Computed values

Within r²SCAN+rVV10, gold(100) on a potassium magnesium hydride (100) substrate is found to have a minimum interfacial distance of 1.72 Å.

Within HSE06, a promethium-on-molybdenum substitution in alpha-MoO₃ in Pnma (remark: further charges may be stable; 4f levels left out) is found to have a transition level ε(0/−3) measured from the VBM of 2.26 eV and a transition level ε(0/−3) measured down from the CBM of 1.01 eV.

Within r²SCAN, HoNiIn in P6̄2m is found to have a single-crystal elastic constant C11 of 130 GPa, a single-crystal elastic constant C12 of 78.1 GPa, a single-crystal elastic constant C13 of 86.4 GPa, a single-crystal elastic constant C33 of 108 GPa and a single-crystal elastic constant C44 of 56.7 GPa.

Within r²SCAN with HSE06 band edges, interstitial Li in Au2(Se2O5)(SeO3)2 in C2/c (in equilibrium with the phases into which the crystal would decompose) (remark: further charges may be stable) is found to have a formation energy with the Fermi level at midgap of 0.55 eV.